Simulation summary

r2SCAN+rVV10 predicts that AsBaFr [Pnma, #62] has an energy above hull of 0.0 meV/atom, a density of 5.85 g/cm³ and a formation energy with spin-orbit coupling of -0.994 eV/atom.
r2SCAN+rVV10 predicts that Br3ClCs6H2 [C2/m, #12] has an energy above hull of 44 meV/atom, a cohesive energy of 2.73 eV/atom and a density of 3.63 g/cm³.